Computed values

Formula  Symmetry  System  Functional  Remark  Result
C16H12Ag2N8  P-1  electrons in the conduction band  r2SCAN+SOC  The electrons are so heavy that they may hop rather than move in bands, which the calculation assumes  thermopower at 600 K for a doping level of 1e+18 cm⁻³ -705 μV K⁻¹; thermopower at 600 K for a doping level of 1e+19 cm⁻³ -506 μV K⁻¹; thermopower at 600 K for a doping level of 1e+20 cm⁻³ -307 μV K⁻¹; thermopower at 600 K for a doping level of 1e+21 cm⁻³ -94 μV K⁻¹
Cs2KRh(CN)6  P21/c  electrons  r2SCAN+SOC  The electrons are so heavy that they may hop rather than move in bands, which the calculation assumes  thermopower at 600 K for a doping level of 1e+18 cm⁻³ -779 μV K⁻¹; thermopower at 600 K for a doping level of 1e+19 cm⁻³ -581 μV K⁻¹; thermopower at 600 K for a doping level of 1e+20 cm⁻³ -382 μV K⁻¹; thermopower at 600 K for a doping level of 1e+21 cm⁻³ -177 μV K⁻¹
K5Te3  I4/m  electrons in the conduction band  r2SCAN+SOC  The undoped crystal's own electrons and holes change the coefficient by 10 μV/K or more up to 10¹⁸ per cm³ at 300 K, up to 10¹⁹ at 600 K and up to 10²⁰ at 900 K, and the second set's often at heavier doping and lower temperature too. Those values hang on the gap, and on giving electrons and holes the same relaxation time. r2SCAN usually makes a gap too narrow. HSE06 gives these bands a gap of 0.75 eV  thermopower at 600 K for a doping level of 1e+18 cm⁻³ -302 μV K⁻¹; thermopower at 600 K for a doping level of 1e+19 cm⁻³ -289 μV K⁻¹; thermopower at 600 K for a doping level of 1e+20 cm⁻³ -176 μV K⁻¹
YGeF7  P21  holes  r2SCAN+SOC  The holes are so heavy that they may hop rather than move in bands, which the calculation assumes  thermopower at 600 K for a doping level of 1e+18 cm⁻³ 834 μV K⁻¹; thermopower at 600 K for a doping level of 1e+19 cm⁻³ 636 μV K⁻¹; thermopower at 600 K for a doping level of 1e+20 cm⁻³ 437 μV K⁻¹; thermopower at 600 K for a doping level of 1e+21 cm⁻³ 239 μV K⁻¹
Rb3Au7  Cmmm  electrons  r2SCAN+SOC  The undoped crystal's own electrons and holes change the coefficient by 10 μV/K or more up to 10²¹ per cm³ at 300 K, up to 10²¹ at 600 K and up to 10²¹ at 900 K, and the second set's often at heavier doping and lower temperature too. Those values hang on the overlap, and on giving electrons and holes the same relaxation time. r2SCAN can close a real gap. HSE06 gives these bands no gap  thermopower at 600 K for a doping level of 1e+18 cm⁻³ -3 μV K⁻¹; thermopower at 600 K for a doping level of 1e+19 cm⁻³ -3 μV K⁻¹; thermopower at 600 K for a doping level of 1e+20 cm⁻³ -3 μV K⁻¹; thermopower at 600 K for a doping level of 1e+21 cm⁻³ 0 μV K⁻¹
Hf2(CN2)N2  P-3m1  holes  HSE06+SOC  -  thermopower at 600 K for a doping level of 1e+18 cm⁻³ 701 μV K⁻¹; thermopower at 600 K for a doping level of 1e+19 cm⁻³ 503 μV K⁻¹; thermopower at 600 K for a doping level of 1e+20 cm⁻³ 305 μV K⁻¹; thermopower at 600 K for a doping level of 1e+21 cm⁻³ 121 μV K⁻¹
KNaMoO2F4  P4/nmm  holes  HSE06+SOC  The holes are so heavy that they may hop rather than move in bands, which the calculation assumes  thermopower at 600 K for a doping level of 1e+18 cm⁻³ 821 μV K⁻¹; thermopower at 600 K for a doping level of 1e+19 cm⁻³ 622 μV K⁻¹; thermopower at 600 K for a doping level of 1e+20 cm⁻³ 424 μV K⁻¹; thermopower at 600 K for a doping level of 1e+21 cm⁻³ 225 μV K⁻¹
CaSnSeS  Pmm2  electrons in the conduction band  r2SCAN+SOC  The undoped crystal's own electrons and holes change the coefficient by 10 μV/K or more up to 10¹⁸ per cm³ at 300 K, up to 10¹⁹ at 600 K and up to 10¹⁹ at 900 K, and the second set's often at heavier doping and lower temperature too. Those values, of which some even have their sign reversed, hang on the gap, and on giving electrons and holes the same relaxation time. r2SCAN usually makes a gap too narrow. HSE06 gives these bands a gap of 0.13 eV  thermopower at 600 K for a doping level of 1e+18 cm⁻³ 10 μV K⁻¹; thermopower at 600 K for a doping level of 1e+19 cm⁻³ -134 μV K⁻¹; thermopower at 600 K for a doping level of 1e+20 cm⁻³ -105 μV K⁻¹
CaB4O6F2  P-1  electrons in the conduction band  r2SCAN+SOC  -  thermopower at 600 K for a doping level of 1e+18 cm⁻³ -531 μV K⁻¹; thermopower at 600 K for a doping level of 1e+19 cm⁻³ -335 μV K⁻¹; thermopower at 600 K for a doping level of 1e+20 cm⁻³ -153 μV K⁻¹; thermopower at 600 K for a doping level of 1e+21 cm⁻³ -42 μV K⁻¹
ordered ZnTe0.2Se0.8  R3m  holes  r2SCAN+SOC  The undoped crystal's own electrons and holes change the coefficient by 10 μV/K or more up to 10¹⁸ per cm³ at 900 K, and the second set's often at heavier doping and lower temperature too. Those values hang on the gap, and on giving electrons and holes the same relaxation time. r2SCAN usually makes a gap too narrow. HSE06 gives these bands a gap of 1.17 eV  thermopower at 600 K for a doping level of 1e+18 cm⁻³ 457 μV K⁻¹; thermopower at 600 K for a doping level of 1e+19 cm⁻³ 260 μV K⁻¹; thermopower at 600 K for a doping level of 1e+20 cm⁻³ 81 μV K⁻¹
ScOF  P21/c  holes  HSE06+SOC  -  thermopower at 600 K for a doping level of 1e+18 cm⁻³ 823 μV K⁻¹; thermopower at 600 K for a doping level of 1e+19 cm⁻³ 624 μV K⁻¹; thermopower at 600 K for a doping level of 1e+20 cm⁻³ 426 μV K⁻¹; thermopower at 600 K for a doping level of 1e+21 cm⁻³ 230 μV K⁻¹
BaYAgS3  Cmcm  holes  r2SCAN+SOC  -  thermopower at 600 K for a doping level of 1e+18 cm⁻³ 637 μV K⁻¹; thermopower at 600 K for a doping level of 1e+19 cm⁻³ 441 μV K⁻¹; thermopower at 600 K for a doping level of 1e+20 cm⁻³ 257 μV K⁻¹; thermopower at 600 K for a doping level of 1e+21 cm⁻³ 113 μV K⁻¹
B-Ta2O5  -  electrons in the conduction band  HSE06+SOC  -  thermopower at 600 K for a doping level of 1e+18 cm⁻³ -792 μV K⁻¹; thermopower at 600 K for a doping level of 1e+19 cm⁻³ -594 μV K⁻¹; thermopower at 600 K for a doping level of 1e+20 cm⁻³ -395 μV K⁻¹; thermopower at 600 K for a doping level of 1e+21 cm⁻³ -200 μV K⁻¹
Pb2OF2  P42/nmc  electrons in the conduction band  r2SCAN+SOC  -  thermopower at 600 K for a doping level of 1e+18 cm⁻³ -524 μV K⁻¹; thermopower at 600 K for a doping level of 1e+19 cm⁻³ -327 μV K⁻¹; thermopower at 600 K for a doping level of 1e+20 cm⁻³ -148 μV K⁻¹; thermopower at 600 K for a doping level of 1e+21 cm⁻³ -42 μV K⁻¹
AgSbS  Pnma  electrons  HSE06+SOC  -  thermopower at 600 K for a doping level of 1e+18 cm⁻³ -585 μV K⁻¹; thermopower at 600 K for a doping level of 1e+19 cm⁻³ -392 μV K⁻¹; thermopower at 600 K for a doping level of 1e+20 cm⁻³ -197 μV K⁻¹; thermopower at 600 K for a doping level of 1e+21 cm⁻³ -45 μV K⁻¹
Ba2ZnSbP  P21/m  holes  r2SCAN+SOC  The undoped crystal's own electrons and holes change the coefficient by 10 μV/K or more up to 10¹⁸ per cm³ at 600 K and up to 10¹⁹ at 900 K, and the second set's often at heavier doping and lower temperature too. Those values hang on the gap, and on giving electrons and holes the same relaxation time. r2SCAN usually makes a gap too narrow. HSE06 gives these bands a gap of 0.92 eV  thermopower at 600 K for a doping level of 1e+18 cm⁻³ 477 μV K⁻¹; thermopower at 600 K for a doping level of 1e+19 cm⁻³ 298 μV K⁻¹; thermopower at 600 K for a doping level of 1e+20 cm⁻³ 129 μV K⁻¹
BiAsSe3  P21/m  holes  r2SCAN+SOC  The undoped crystal's own electrons and holes change the coefficient by 10 μV/K or more up to 10¹⁹ per cm³ at 600 K and up to 10²⁰ at 900 K, and the second set's often at heavier doping and lower temperature too. Those values hang on the gap, and on giving electrons and holes the same relaxation time. r2SCAN usually makes a gap too narrow. HSE06 gives these bands a gap of 0.67 eV  thermopower at 600 K for a doping level of 1e+18 cm⁻³ 182 μV K⁻¹; thermopower at 600 K for a doping level of 1e+19 cm⁻³ 420 μV K⁻¹; thermopower at 600 K for a doping level of 1e+20 cm⁻³ 246 μV K⁻¹; thermopower at 600 K for a doping level of 1e+21 cm⁻³ 91 μV K⁻¹
ordered CdGeAs0.5P1.5  C2  electrons in the conduction band  HSE06+SOC  -  thermopower at 600 K for a doping level of 1e+18 cm⁻³ -290 μV K⁻¹; thermopower at 600 K for a doping level of 1e+19 cm⁻³ -131 μV K⁻¹; thermopower at 600 K for a doping level of 1e+20 cm⁻³ -118 μV K⁻¹
BaLaAgTe2Se  Cmcm  electrons  HSE06+SOC  -  thermopower at 600 K for a doping level of 1e+18 cm⁻³ -510 μV K⁻¹; thermopower at 600 K for a doping level of 1e+19 cm⁻³ -314 μV K⁻¹; thermopower at 600 K for a doping level of 1e+20 cm⁻³ -138 μV K⁻¹
TbPdAs  Pnma  holes  HSE06  -  thermopower at 600 K for a doping level of 1e+18 cm⁻³ 0 μV K⁻¹; thermopower at 600 K for a doping level of 1e+19 cm⁻³ 22 μV K⁻¹; thermopower at 600 K for a doping level of 1e+20 cm⁻³ 67 μV K⁻¹
Cu3Au-type Pt3Pb  -  holes  r2SCAN+SOC  The undoped crystal's own electrons and holes change the coefficient by 10 μV/K or more up to 10²¹ per cm³ at 300 K, up to 10²¹ at 600 K and up to 10²¹ at 900 K, and the second set's often at heavier doping and lower temperature too. Those values hang on the overlap, and on giving electrons and holes the same relaxation time. HSE06 gives these bands no gap  thermopower at 600 K for a doping level of 1e+18 cm⁻³ 25 μV K⁻¹; thermopower at 600 K for a doping level of 1e+19 cm⁻³ 25 μV K⁻¹; thermopower at 600 K for a doping level of 1e+20 cm⁻³ 28 μV K⁻¹; thermopower at 600 K for a doping level of 1e+21 cm⁻³ 44 μV K⁻¹
Li14P2O3N6  P-3  holes  HSE06+SOC  -  thermopower at 600 K for a doping level of 1e+18 cm⁻³ 833 μV K⁻¹; thermopower at 600 K for a doping level of 1e+19 cm⁻³ 635 μV K⁻¹; thermopower at 600 K for a doping level of 1e+20 cm⁻³ 436 μV K⁻¹; thermopower at 600 K for a doping level of 1e+21 cm⁻³ 236 μV K⁻¹
Ca3(AsO4)2  R-3m  holes  HSE06+SOC  -  thermopower at 600 K for a doping level of 1e+18 cm⁻³ 813 μV K⁻¹; thermopower at 600 K for a doping level of 1e+19 cm⁻³ 615 μV K⁻¹; thermopower at 600 K for a doping level of 1e+20 cm⁻³ 417 μV K⁻¹; thermopower at 600 K for a doping level of 1e+21 cm⁻³ 225 μV K⁻¹
weberite-type La3TaO7  -  holes  HSE06+SOC  -  thermopower at 600 K for a doping level of 1e+18 cm⁻³ 704 μV K⁻¹; thermopower at 600 K for a doping level of 1e+19 cm⁻³ 506 μV K⁻¹; thermopower at 600 K for a doping level of 1e+20 cm⁻³ 310 μV K⁻¹; thermopower at 600 K for a doping level of 1e+21 cm⁻³ 132 μV K⁻¹